crystal, space group, method, CIELAB lightness L*, "CIELAB a* (+ red, − green)", b*, CIELAB chroma C*
La5PdIn4, P4/mmm, r²SCAN, 81, -3, 4, 5
Ba-Pd-Ag compound Ba3Pd8Ag, R3m, r²SCAN, 75, -4, 3, 5